Q: What does r²SCAN give for the (0 0 1) surface plane of monoclinic Al6CoFe5 (P2/m) (top layer 2 Al, then 2 Fe)?
A: The work function φ is 4.66 eV.

Task: estimate the PET-OMAD-S (machine-learned potential) result for orthorhombic BiAg2Sb (Pmma) (1 + 1 superlattice) (remark: doubtful: it relaxed to a cell whose proportions differ from the given one's by over 8%).
Answer: G_VRH 17.96 GPa, Hill Young's modulus EH 49.74 GPa, frequency of the highest optical mode at Γ in the computed cell 151.1 cm⁻¹, Poisson's ratio (Hill) 0.384, speed of sound (longitudinal, polycrystalline) 3.100 km s⁻¹ and S-wave velocity of the polycrystalline material 1.344 km s⁻¹

Task: estimate the r²SCAN result for Y2AgGa3 (P63/mmc).
Answer: ρ × λ (worst axis) 39.7 ×10⁻¹⁶ Ω m²

Task: estimate the r²SCAN result for HfZrNbAu (P4mm).
Answer: mean net atomic charge of Hf from Bader analysis 1.02 e, mean net atomic charge of Zr from Bader analysis 1.09 e, mean net atomic charge of Nb from Bader analysis -0.55 e and mean net atomic charge of Au from Bader analysis -1.56 e